Simulation summary

bismuth tantalum sulfide (Bi2Ta3S6) (space group P63/mcm); isotropic Eliashberg theory in r²SCAN; superconducting temperature by isotropic Eliashberg theory in r2SCAN 1.6 K